DFT results

Task: estimate the r2SCAN+rVV10 result for Na4SnTe4 (#19).
Answer: electric field gradient (EFG) Vzz at tin nuclei 2.26 ×10²¹ V/m² and asymmetry parameter η of the Sn EFG tensor 0.93

Task: estimate the r2SCAN meta-GGA result for CaPd4SnP2 (#123).
Answer: electric field gradient (EFG) Vzz at phosphorus nuclei 4.40 ×10²¹ V/m² and asymmetry parameter η of the P EFG tensor 0.00

Task: estimate the r2SCAN meta-GGA result for CrCo5P (P4/mmm).
Answer: electric field gradient (EFG) Vzz at chromium nuclei -0.43 ×10²¹ V/m², asymmetry parameter η of the Cr EFG tensor 0.00, magnitude of the Cr quadrupole coupling constant 1.56 MHz, highest NQR transition frequency for Cr 0.780 MHz, electric field gradient (EFG) Vzz at phosphorus nuclei 2.26 ×10²¹ V/m² and asymmetry parameter η of the P EFG tensor 0.00

Q: What does r2SCAN meta-GGA give for TiCrGaC (#186)?
A: The electric field gradient (EFG) Vzz at carbon nuclei is 0.23 ×10²¹ V/m² and the asymmetry parameter η of the C EFG tensor is 0.78.

Q: What does r2SCAN meta-GGA give for LaZrPd2Sb2 (#164)?
A: The electric field gradient (EFG) Vzz at antimony nuclei is -2.06 ×10²¹ V/m², the asymmetry parameter η of the Sb EFG tensor is 0.21, the magnitude of the Sb quadrupole coupling constant is 27.1 MHz and the highest NQR transition frequency for Sb is 8.05 MHz.

Task: estimate the r2SCAN+U+rVV10 result for Rb2MnI2Cl4 (#139).
Answer: electric field gradient (EFG) Vzz at rubidium nuclei 1.47 ×10²¹ V/m², asymmetry parameter η of the Rb EFG tensor 0.00, magnitude of the Rb quadrupole coupling constant 4.74 MHz, highest NQR transition frequency for Rb 2.37 MHz, electric field gradient (EFG) Vzz at manganese nuclei 3.18 ×10²¹ V/m² and asymmetry parameter η of the Mn EFG tensor 0.00

Task: estimate the r2SCAN meta-GGA result for Sr2MgPtO6 (#148).
Answer: electric field gradient (EFG) Vzz at strontium nuclei 1.83 ×10²¹ V/m², asymmetry parameter η of the Sr EFG tensor 0.00, magnitude of the Sr quadrupole coupling constant 13.5 MHz, highest NQR transition frequency for Sr 2.25 MHz, electric field gradient (EFG) Vzz at magnesium nuclei 0.14 ×10²¹ V/m² and asymmetry parameter η of the Mg EFG tensor 0.00

Q: What does r2SCAN meta-GGA give for ScZr2C2 (Immm)?
A: The electric field gradient (EFG) Vzz at scandium nuclei is 5.63 ×10²¹ V/m², the asymmetry parameter η of the Sc EFG tensor is 0.04, the magnitude of the Sc quadrupole coupling constant is 29.9 MHz, the highest NQR transition frequency for Sc is 6.41 MHz, the electric field gradient (EFG) Vzz at zirconium nuclei is -9.47 ×10²¹ V/m² and the asymmetry parameter η of the Zr EFG tensor is 0.29.

Task: estimate the r2SCAN meta-GGA result for Ca2YOsO6 (#14).
Answer: electric field gradient (EFG) Vzz at calcium nuclei -2.65 ×10²¹ V/m², asymmetry parameter η of the Ca EFG tensor 0.51, magnitude of the Ca quadrupole coupling constant 2.61 MHz, highest NQR transition frequency for Ca 0.545 MHz, electric field gradient (EFG) Vzz at yttrium nuclei 2.58 ×10²¹ V/m² and asymmetry parameter η of the Y EFG tensor 0.88

Q: What does r2SCAN+rVV10 give for Cu3SeAt (Cm)?
A: The electric field gradient (EFG) Vzz at selenium nuclei is 4.67 ×10²¹ V/m², the asymmetry parameter η of the Se EFG tensor is 0.06, the electric field gradient (EFG) Vzz at astatine nuclei is 70.8 ×10²¹ V/m² and the asymmetry parameter η of the At EFG tensor is 0.94.

Q: What does r2SCAN meta-GGA give for Ta2NbAu (P4/mmm)?
A: The electric field gradient (EFG) Vzz at tantalum nuclei is 8.06 ×10²¹ V/m², the asymmetry parameter η of the Ta EFG tensor is 0.00, the magnitude of the Ta quadrupole coupling constant is 618 MHz, the highest NQR transition frequency for Ta is 132 MHz, the electric field gradient (EFG) Vzz at niobium nuclei is 8.50 ×10²¹ V/m² and the asymmetry parameter η of the Nb EFG tensor is 0.00.

Q: What does r2SCAN meta-GGA give for PrCr2Al20 (#227)?
A: The electric field gradient (EFG) Vzz at praseodymium nuclei is 0.00 ×10²¹ V/m², the electric field gradient (EFG) Vzz at chromium nuclei is -1.68 ×10²¹ V/m², the asymmetry parameter η of the Cr EFG tensor is 0.00, the magnitude of the Cr quadrupole coupling constant is 6.10 MHz and the highest NQR transition frequency for Cr is 3.05 MHz.

Task: estimate the r2SCAN+rVV10 result for Gd2CoSiI2 (#156).
Answer: electric field gradient (EFG) Vzz at cobalt nuclei 1.24 ×10²¹ V/m², asymmetry parameter η of the Co EFG tensor 0.00, magnitude of the Co quadrupole coupling constant 12.6 MHz, highest NQR transition frequency for Co 2.71 MHz, electric field gradient (EFG) Vzz at silicon nuclei 1.50 ×10²¹ V/m² and asymmetry parameter η of the Si EFG tensor 0.00

Q: What does r2SCAN+rVV10 give for C16H28CoN10O10 (#2)?
A: The electric field gradient (EFG) Vzz at cobalt nuclei is 11.4 ×10²¹ V/m², the asymmetry parameter η of the Co EFG tensor is 0.61, the magnitude of the Co quadrupole coupling constant is 116 MHz and the highest NQR transition frequency for Co is 23.9 MHz.

Q: What does r2SCAN+rVV10 give for K3LaBi2Te6 (#12)?
A: The electric field gradient (EFG) Vzz at lanthanum nuclei is 2.63 ×10²¹ V/m², the asymmetry parameter η of the La EFG tensor is 0.02, the magnitude of the La quadrupole coupling constant is 13.1 MHz, the highest NQR transition frequency for La is 2.80 MHz, the electric field gradient (EFG) Vzz at bismuth nuclei is -3.27 ×10²¹ V/m² and the asymmetry parameter η of the Bi EFG tensor is 0.06.

Task: estimate the r2SCAN+U result for axinite (Ca2FeAl2HSi4BO16).
Answer: electric field gradient (EFG) Vzz at iron nuclei 16.8 ×10²¹ V/m², asymmetry parameter η of the Fe EFG tensor 0.31, electric field gradient (EFG) Vzz at hydrogen nuclei 3.71 ×10²¹ V/m², asymmetry parameter η of the H EFG tensor 0.01, magnitude of the H quadrupole coupling constant 0.256 MHz and highest NQR transition frequency for H 0.193 MHz

Q: What does r2SCAN+rVV10 give for NaHgAlCl4 (#11)?
A: The electric field gradient (EFG) Vzz at sodium nuclei is 0.45 ×10²¹ V/m², the asymmetry parameter η of the Na EFG tensor is 0.51, the magnitude of the Na quadrupole coupling constant is 1.13 MHz, the highest NQR transition frequency for Na is 0.590 MHz, the electric field gradient (EFG) Vzz at aluminum nuclei is -1.10 ×10²¹ V/m² and the asymmetry parameter η of the Al EFG tensor is 0.01.

Q: What does r2SCAN meta-GGA give for SrIr3B2 (#191)?
A: The electric field gradient (EFG) Vzz at strontium nuclei is 16.6 ×10²¹ V/m², the asymmetry parameter η of the Sr EFG tensor is 0.00, the magnitude of the Sr quadrupole coupling constant is 122 MHz, the highest NQR transition frequency for Sr is 20.4 MHz and the asymmetry parameter η of the B EFG tensor is 0.00.

Task: estimate the r2SCAN+U+rVV10 result for CoMn2O6 (#64).
Answer: electric field gradient (EFG) Vzz at cobalt nuclei 12.3 ×10²¹ V/m², asymmetry parameter η of the Co EFG tensor 0.06, magnitude of the Co quadrupole coupling constant 125 MHz, highest NQR transition frequency for Co 26.7 MHz, electric field gradient (EFG) Vzz at manganese nuclei 2.28 ×10²¹ V/m² and asymmetry parameter η of the Mn EFG tensor 0.02

Q: What does r2SCAN+rVV10 give for Cs2TlBaBr6 (#14)?
A: The electric field gradient (EFG) Vzz at cesium nuclei is -2.51 ×10²¹ V/m², the asymmetry parameter η of the Cs EFG tensor is 0.65, the magnitude of the Cs quadrupole coupling constant is 0.208 MHz, the highest NQR transition frequency for Cs is 0.043 MHz, the electric field gradient (EFG) Vzz at thallium nuclei is 2.88 ×10²¹ V/m² and the asymmetry parameter η of the Tl EFG tensor is 0.82.

Q: What does r2SCAN meta-GGA give for SrAg4Bi (#216)?
A: The electric field gradient (EFG) Vzz at strontium nuclei is 0.00 ×10²¹ V/m², the electric field gradient (EFG) Vzz at silver nuclei is -10.8 ×10²¹ V/m², the asymmetry parameter η of the Ag EFG tensor is 0.00 and the electric field gradient (EFG) Vzz at bismuth nuclei is 0.00 ×10²¹ V/m².

Task: estimate the r2SCAN+U result for BiCuTeO6 (P42nm).
Answer: electric field gradient (EFG) Vzz at bismuth nuclei 15.1 ×10²¹ V/m², asymmetry parameter η of the Bi EFG tensor 0.81, magnitude of the Bi quadrupole coupling constant 154 MHz, highest NQR transition frequency for Bi 24.2 MHz, electric field gradient (EFG) Vzz at copper nuclei 27.2 ×10²¹ V/m² and asymmetry parameter η of the Cu EFG tensor 0.13

Q: What does r2SCAN meta-GGA give for Ba5RhAu2O (Cmc21)?
A: The electric field gradient (EFG) Vzz at rhodium nuclei is -3.21 ×10²¹ V/m², the asymmetry parameter η of the Rh EFG tensor is 0.81, the electric field gradient (EFG) Vzz at oxygen nuclei is -1.11 ×10²¹ V/m², the asymmetry parameter η of the O EFG tensor is 0.49, the magnitude of the O quadrupole coupling constant is 0.690 MHz and the highest NQR transition frequency for O is 0.198 MHz.

Task: estimate the r2SCAN+rVV10 result for Sr2Sc2Bi2S (I4/mmm).
Answer: electric field gradient (EFG) Vzz at strontium nuclei -3.69 ×10²¹ V/m², asymmetry parameter η of the Sr EFG tensor 0.00, magnitude of the Sr quadrupole coupling constant 27.2 MHz, highest NQR transition frequency for Sr 4.54 MHz, electric field gradient (EFG) Vzz at scandium nuclei -6.07 ×10²¹ V/m² and asymmetry parameter η of the Sc EFG tensor 0.40

Q: What does r2SCAN meta-GGA give for Fe2AlGe (#123)?
A: The electric field gradient (EFG) Vzz at iron nuclei is -3.84 ×10²¹ V/m², the asymmetry parameter η of the Fe EFG tensor is 0.06, the electric field gradient (EFG) Vzz at aluminum nuclei is 0.75 ×10²¹ V/m², the asymmetry parameter η of the Al EFG tensor is 0.26, the magnitude of the Al quadrupole coupling constant is 2.67 MHz and the highest NQR transition frequency for Al is 0.791 MHz.

Q: What does r2SCAN meta-GGA give for Li2PbGeSe4 (#8)?
A: The electric field gradient (EFG) Vzz at lithium nuclei is 0.166 ×10²¹ V/m², the asymmetry parameter η of the Li EFG tensor is 0.04, the magnitude of the Li quadrupole coupling constant is 0.161 MHz, the highest NQR transition frequency for Li is 0.081 MHz, the electric field gradient (EFG) Vzz at lead nuclei is -4.53 ×10²¹ V/m² and the asymmetry parameter η of the Pb EFG tensor is 0.69.

Task: estimate the r2SCAN meta-GGA result for La2AuZnGe2 (#25).
Answer: electric field gradient (EFG) Vzz at zinc nuclei 2.78 ×10²¹ V/m², asymmetry parameter η of the Zn EFG tensor 0.29, magnitude of the Zn quadrupole coupling constant 8.20 MHz and highest NQR transition frequency for Zn 2.42 MHz

Task: estimate the r2SCAN meta-GGA result for apatite-type SVAP.
Answer: electric field gradient (EFG) Vzz at vanadium nuclei -2.13 ×10²¹ V/m², asymmetry parameter η of the V EFG tensor 0.37, magnitude of the V quadrupole coupling constant 2.67 MHz, highest NQR transition frequency for V 0.565 MHz, electric field gradient (EFG) Vzz at fluorine nuclei -1.05 ×10²¹ V/m² and asymmetry parameter η of the F EFG tensor 0.00

Q: What does r2SCAN+U give for KIn2PuBr6 (#146)?
A: The electric field gradient (EFG) Vzz at potassium nuclei is 0.72 ×10²¹ V/m², the asymmetry parameter η of the K EFG tensor is 0.18, the magnitude of the K quadrupole coupling constant is 1.05 MHz and the highest NQR transition frequency for K is 0.529 MHz.

Task: estimate the r2SCAN+rVV10 result for Ba2SnP2 (#14).
Answer: electric field gradient (EFG) Vzz at tin nuclei 20.5 ×10²¹ V/m² and asymmetry parameter η of the Sn EFG tensor 0.50

Task: estimate the r2SCAN meta-GGA result for Mg2AuZn6 (C2/m).
Answer: electric field gradient (EFG) Vzz at magnesium nuclei 1.05 ×10²¹ V/m², asymmetry parameter η of the Mg EFG tensor 0.97, magnitude of the Mg quadrupole coupling constant 5.04 MHz and highest NQR transition frequency for Mg 1.34 MHz

Q: What does r2SCAN+rVV10 give for TlAgThCl6 (#163)?
A: The electric field gradient (EFG) Vzz at thallium nuclei is -1.03 ×10²¹ V/m², the asymmetry parameter η of the Tl EFG tensor is 0.00, the electric field gradient (EFG) Vzz at silver nuclei is 0.00 ×10²¹ V/m², the electric field gradient (EFG) Vzz at thorium nuclei is -5.05 ×10²¹ V/m², the asymmetry parameter η of the Th EFG tensor is 0.00 and the magnitude of the Th quadrupole coupling constant is 380 MHz.